Sc3FeC4 (No. 71) / r2SCAN / conventional cell volume: 179.8 Å³ / number of atoms in the cell: 16 / volume per atom: 11.24 Å³
RuIrO4 (No. 65) / r2SCAN / conventional cell volume: 127.1 Å³ / number of atoms in the cell: 12
Sn2GeSi (No. 160) / PET-OMAD-S (machine-learned potential) / conventional cell volume (hexagonal axes): 331.8 Å³ / number of formula units Z: 3
In2Ga2S2TeSe (Pm) / r2SCAN (remark: doubtful: it relaxed to a cell whose proportions differ from the given one's by over 8%) / conventional cell volume (8 atoms): 213.9 Å³